Q: What does rigid-ion Morse (force field) give for Ca2GeO4 in P21/c?
A: The conventional cell volume is 404.8 Å³ and the number of atoms in the cell is 28.